{"formula": "spinel CdAl2S4", "sg": "No. 227", "xc": "r²SCAN", "degree of cancellation of the positive thermal expansivity contribution by negative-γ phonon modes at T = 300 K (r2SCAN meta-GGA) [%]": 3, "αV/3 at 300 K (r2SCAN, full QHA) [ppm/K]": 8.6}